Calculated properties

Compound  Space group  Case  Method  Remark  Result
bismuth tungstate (Bi2WO6)  #36  -  r²SCAN  -  splitting of the top two valence bands 0.00 eV
monoclinic ZrO2  P21/c  Nb on Zr's site next to Sr on Zr's site  r²SCAN  -  trap level E_t − E_v (-/2-) 3.60 eV; trap level E_t − E_v (2-/3-) 4.12 eV
RuB2 on top of SiGe(001)  -  -  r²SCAN  -  interfacial energy per unit area (γ_int) 1.19 J m-2
C12H11Br2NO2  #2  -  HSE06  -  computed minimum vertical gap between the valence and conduction bands 2.86 eV; computed SOC-corrected band gap 2.86 eV
Ga2Al2PBi3  #160  in the unit cell of Ga2Al2PSb3  r²SCAN  -  average DOS within approximately ±0.2 eV of the Fermi level 0.065 states/eV per atom
Ba3Si2B6O16  #2  for T = 300 K  r²SCAN  -  median group speed of heat-carrying modes in the direction of poorest heat conduction 2.0 km s⁻¹; median heat-carrier lifetime in the least thermally conductive direction 11 ps
Zr12AuAl3  #123  -  r²SCAN  -  volume-normalized absorption cross section of a small nanosphere in water (400–700 nm) 15 μm²/μm³; volume-normalized absorption cross section of a small nanosphere in water (700–1350 nm) 3.9 μm²/μm³
Bi2AsP  R3m  -  r2SCAN+rVV10  -  free-carrier plasma frequency 1.51 eV; square root of the mean-square Fermi velocity 4.79 ×10⁵ m/s; product of resistivity and mean free path 110 ×10⁻¹⁶ Ω m²; smallest principal plasma frequency 1.40 eV; highest plasma frequency ω_p in any direction 1.56 eV; ρλ along the most favorable axis 102 ×10⁻¹⁶ Ω m²
Rb4HCl3  #221  -  r²SCAN  -  crystal density 2.667 g cm⁻³; avg. NN distance r_NN 3.270 Å; lattice parameter a 6.540 Å; mean Cl–neighbor distance (6 nearest neighbors) 3.270 Å; mean H–neighbor distance (6 nearest neighbors) 3.270 Å
Y2AgSn  #38  -  HSE03  -  average volume per atom 27 A^3/atom
Ga5Sn2  #12  -  r²SCAN  -  ħω_p (intraband, unscreened) 7.21 eV; minimum Drude plasma frequency over polarization directions 4.62 eV; lowest plasmon frequency 13.62 eV; quasi-static Q_LSPR (−ε_1/ε_2) at 633 nm 0.80; α_s (opaque sample) 20 %; luminous transmittance of a 10 nm thick film 10 %
MgAs4  #92  -  r²SCAN  signs depend on the cell's orientation  piezoelectric stress coefficient e14 -0.10 C m⁻²